First-principles data

Formula & Space group & Method & Result \\
\hline
RbSn & I41/acd & DFT-r2SCAN & unit cell volume (Z = 32) 2712 Å³ \\
Sn2GeSi5 & Ima2 & PET-MAD-S 1.6 (machine-learned potential) & unit cell volume 765.9 Å³; number of formula units Z 4; volume per atom 23.93 Å³ \\